[DFT (r2SCAN)] O'3-NaNiO2 (C2/m): unit cell volume (8 atoms) = 78.16 Å³, volume per atom = 9.770 Å³
[DFT (r2SCAN)] CdZnO2 (cadmium zinc oxide) (Pmn21): unit cell volume = 109.8 Å³, number of formula units Z = 2
[BEEF-vdW] InTe-I: unit-cell volume = 564.5 Å³, number of atoms in the cell = 16
[hybrid DFT (HSE06)] Pt-Zn-Ni compound PtZn7Ni (Fmm2): volume of the conventional unit cell (36 atoms) = 505.0 Å³